## AlGaScN<sub>3</sub> (Imm2)
r2SCAN results
cell volume: 116.9 Å³
number of atoms in the cell: 12

## NbHfS<sub>2</sub>Te<sub>2</sub> (P3m1)
r²SCAN+rVV10 results
cell volume: 148.4 Å³
number of atoms in the cell: 6